ordered Mg$_{0.5}$Zn$_{0.5}$Co$_{2}$S$_{4}$ [#216]; DFT (r2SCAN); electron Frohlich coupling 0.145; electron polaron binding 4.7 meV; electron polaron mass 0.82 m_e; hole Frohlich coupling 0.257; hole polaron binding 8.3 meV; hole polaron mass 2.4 m_e